According to DFT (r2SCAN), trigonal SnRhAcO₆ (P3̄1c) has a hull distance of 81 meV/atom, a crystal binding energy relative to isolated atoms of 5.19 eV per atom, a total density of states (TDOS) at E_F of 0.19 per eV per atom, a band value of the electronic specific heat coefficient of 3.96 mJ/(mol K²), a density of 6.91 g/cc and an energy of formation including the spin-orbit interaction of -1.936 eV per atom.
According to DFT (r2SCAN), La4FeAl (P-1) has a hull distance of 120 meV/atom, a crystal binding energy relative to isolated atoms of 4.05 eV per atom, a total density of states (TDOS) at E_F of 0.85 per eV per atom, a band value of the electronic specific heat coefficient of 12.00 mJ/(mol K²) and a density of 5.88 g/cc.
At the DFT (r2SCAN) level, tetragonal Ga₆MgY (P4/mmm) shows a hull distance of 91 meV/atom, a crystal binding energy relative to isolated atoms of 3.12 eV per atom, a total density of states (TDOS) at E_F of 0.43 per eV per atom, a band value of the electronic specific heat coefficient of 8.16 mJ/(mol K²) and a density of 6.00 g/cc.
At the DFT (r2SCAN) level, CrRhIr3 (Cm) shows a hull distance of 66 meV/atom, a crystal binding energy relative to isolated atoms of 6.19 eV per atom, a total density of states (TDOS) at E_F of 0.83 per eV per atom, a band value of the electronic specific heat coefficient of 9.80 mJ/(mol K²), a density of 17.54 g/cc and an energy of formation including the spin-orbit interaction of -0.139 eV per atom.
At the DFT (r2SCAN) level, tetragonal InTiSc₂C (P4/mmm) shows a hull distance of 32 meV/atom, a crystal binding energy relative to isolated atoms of 5.27 eV per atom, a total density of states (TDOS) at E_F of 0.42 per eV per atom, a band value of the electronic specific heat coefficient of 4.95 mJ/(mol K²) and a density of 5.04 g/cc.
According to DFT (r2SCAN), monoclinic Ga₃In₈Ba₃ (C2/m) has a hull distance of 86 meV/atom, a crystal binding energy relative to isolated atoms of 2.86 eV per atom, a total density of states (TDOS) at E_F of 0.43 per eV per atom, a band value of the electronic specific heat coefficient of 14.0 mJ/(mol K²) and a density of 6.46 g/cc.
According to DFT (r2SCAN), orthorhombic Pt₃Pd₃Y₂ (Pmmm) has a hull distance of 0.0 meV/atom, a crystal binding energy relative to isolated atoms of 5.68 eV per atom, a total density of states (TDOS) at E_F of 0.53 per eV per atom, a band value of the electronic specific heat coefficient of 9.92 mJ/(mol K²), a density of 13.07 g/cc and an energy of formation including the spin-orbit interaction of -0.952 eV per atom.
According to DFT (r2SCAN), Hf6ZrTi2 (P6/mmm) has a hull distance of 60 meV/atom, a crystal binding energy relative to isolated atoms of 5.87 eV per atom, a total density of states (TDOS) at E_F of 0.72 per eV per atom, a band value of the electronic specific heat coefficient of 15.30 mJ/(mol K²), a density of 10.86 g/cc and an energy of formation including the spin-orbit interaction of 0.049 eV per atom.
At the DFT (r2SCAN) level, hexagonal Cu₂La₂GeSi (P6̄m2) shows a hull distance of 2 meV/atom, a crystal binding energy relative to isolated atoms of 4.74 eV per atom, a total density of states (TDOS) at E_F of 0.24 per eV per atom, a band value of the electronic specific heat coefficient of 3.42 mJ/(mol K²) and a density of 6.42 g/cc.
At the DFT (r2SCAN) level, orthorhombic AlIr₂YCa (Imm2) shows a hull distance of 0.0 meV/atom, a crystal binding energy relative to isolated atoms of 5.65 eV per atom, a total density of states (TDOS) at E_F of 0.51 per eV per atom, a band value of the electronic specific heat coefficient of 5.95 mJ/(mol K²), a density of 8.89 g/cc and an energy of formation including the spin-orbit interaction of -0.826 eV per atom.
According to DFT (r2SCAN), Sr2YPd4Sn3 (P-4m2) has a hull distance of 45 meV/atom, a crystal binding energy relative to isolated atoms of 4.19 eV per atom, a total density of states (TDOS) at E_F of 0.46 per eV per atom, a band value of the electronic specific heat coefficient of 10.8 mJ/(mol K²), a density of 7.23 g/cc and an energy of formation including the spin-orbit interaction of -0.802 eV per atom.
According to DFT (r2SCAN), triclinic Zr₂₃S₃₂ (P1) has a hull distance of 58 meV/atom, a crystal binding energy relative to isolated atoms of 5.91 eV per atom, a total density of states (TDOS) at E_F of 0.29 per eV per atom, a band value of the electronic specific heat coefficient of 37.9 mJ/(mol K²) and a density of 4.65 g/cc.
According to DFT (r2SCAN), orthorhombic CuNi₃ (Pmmm) has a hull distance of 44 meV/atom, a crystal binding energy relative to isolated atoms of 4.42 eV per atom, a total density of states (TDOS) at E_F of 1.08 per eV per atom, a band value of the electronic specific heat coefficient of 10.16 mJ/(mol K²) and a density of 9.28 g/cc.
According to DFT (r2SCAN), Zr2AlAs (Amm2) has a hull distance of 93 meV/atom, a crystal binding energy relative to isolated atoms of 5.35 eV per atom, a total density of states (TDOS) at E_F of 0.27 per eV per atom, a band value of the electronic specific heat coefficient of 2.56 mJ/(mol K²) and a density of 6.25 g/cc.
According to DFT (r2SCAN), orthorhombic TaTiSi (Fddd) has a hull distance of 0.0 meV/atom, a crystal binding energy relative to isolated atoms of 6.45 eV per atom, a total density of states (TDOS) at E_F of 0.66 per eV per atom, a band value of the electronic specific heat coefficient of 4.68 mJ/(mol K²), a density of 9.02 g/cc and an energy of formation including the spin-orbit interaction of -0.681 eV per atom.
According to DFT (r2SCAN), orthorhombic Fe₁₀Cr₂Y (Immm) has a hull distance of 104 meV/atom, a crystal binding energy relative to isolated atoms of 4.34 eV per atom, a total density of states (TDOS) at E_F of 0.51 per eV per atom, a band value of the electronic specific heat coefficient of 15.6 mJ/(mol K²) and a density of 7.21 g/cc.